{"formula": "CsGaS2-mC16", "sg": "C2/c", "case": "free carriers (electrons)", "xc": "r2SCAN with spin–orbit coupling", "S (600 K, doping 1e+18 cm⁻³) [μV/K]": -699, "S (600 K, doping 1e+19 cm⁻³) [μV/K]": -500, "S (600 K, doping 1e+20 cm⁻³) [μV/K]": -304, "S (600 K, doping 1e+21 cm⁻³) [μV/K]": -121}